Calculated properties

Formula; Symmetry; System; Method; Remark; Result; lab value
Rb3BP2; C2/c, #15; -; HSE06; -; calculated smallest direct gap 2.57 eV; -
Sr2LaAg6; P6/mmm; -; r2SCAN; -; "bare intraband plasma frequency ħω_p 3.83 eV; minimum Drude plasma frequency over polarization directions 3.23 eV; lowest plasmon frequency 8.56 eV; plasmonic figure of merit −ε′/ε″ at 633 nm 0.73; solar absorptance at zero transmittance 35 %; luminous transmittance T_lum for a 10 nm thin film 39 %"; -
AlIn3Se4; Pm-3m, #221; -; PBEsol; -; electronic DOS in a window of about ±0.2 eV centered on the Fermi energy 0.423 states/eV per atom; -
SrAuVTe3; P21/m, #11; -; r²SCAN+rVV10; -; Fermi-level DOS including spin-orbit effects 0.59 per eV per atom; -
La3SiN4F; Pnma, #62; -; r2SCAN; -; specific heat cv at 298 K 0.340 J g⁻¹ K⁻¹; -
BaMnF5; P212121; -; r²SCAN+U; -; "average net Bader charge per Ba atom 1.76 e; average net Bader charge per Mn atom 2.03 e; average net Bader charge per F atom -0.76 e"; -
MgCd5S2Te4; P3m1, #156; P = 6 GPa; PET-OMAD-S (machine-learned potential); without LO-TO splitting; top zone-centre optical mode 403 cm⁻¹; -
YScInAl; P4mm, #99; neutral antisite Sc on the Y sublattice (Sc_Y), calculated in a cell of 32 atoms; r2SCAN; -; "average outward movement of the atoms coordinating the defect site -0.039 Å; largest displacement magnitude among host-lattice atoms 0.064 Å"; -
SrGaSbO5; C2/c, #15; -; HSE06; -; "calculated smallest direct gap 4.14 eV; calculated band gap in the presence of spin-orbit coupling 4.13 eV"; -
TaFe4Sn; F-43m; -; r²SCAN + spin-orbit coupling; -; spin contribution to the magnetization 1.25 T; -
Gd6FeBi2; P-62m; -; r²SCAN+rVV10; -; "volume-normalised absorption cross-section of a small spherical particle in water over 400–700 nm 14 μm²/μm³; volume-normalised absorption cross-section of a small spherical particle in water over 700–1350 nm 6.0 μm²/μm³"; -
Ca2SiO4; C2/c, #15; -; r2SCAN; -; formation energy from the elements -3.27 eV atom⁻¹; Ca2SiO4 (monoclinic, P21/c): formation enthalpy -3.417 eV/atom